Simulation summary

AgSnTeO6 [C2/c]
functional: r²SCAN shifted to the HSE06 gap
index of refraction for b-polarized light (589 nm): 2.44
RI at 589 nm (vibration direction 43° from a): 2.71
n at 589 nm along the indicatrix axis 44° from the crystallographic c axis: 4.82

La3Co7Cu2 [R-3m]
functional: r2SCAN meta-GGA
magnetization M: 0.00 μB/atom

MgHf2C [R-3m]
functional: r2SCAN meta-GGA
Hf NQCC (absolute value): 1323 MHz
highest nuclear quadrupole resonance frequency of hafnium: 283 MHz
EFG tensor eigenvalue Vzz for C: 0.19 ×10²¹ V/m²
EFG asymmetry parameter η at the C site: 0.00

PbRhH2F8 [C2/m]
functional: HSE06 hybrid DFT
max. abs. magnetic moment per Rh atom (within atomic spheres): 0.62 μB